Y-Sc-Ga compound Y8Sc7Ga [No. 187], gap: HSE06, wavelength: 193, period: 100, width: 30, height: 150 | r2SCAN, with independent particles | Re(ñ) of the film at 193 nm: 1.04 | optical constant k of the film at 193 nm: 1.60
columbite manganese niobate, gap: HSE06, wavelength: 193, period: 100, width: 30, height: 150 | r2SCAN+U with the gap of HSE06, with independent particles | Re(ñ) of the film at 193 nm: 2.65 | optical constant k of the film at 193 nm: 1.25
scandium(III) telluride [No. 12], gap: own, wavelength: 193, period: 100, width: 30, height: 150 | r2SCAN+rVV10, with independent particles | Re(ñ) of the film at 193 nm: 1.62 | optical constant k of the film at 193 nm: 1.43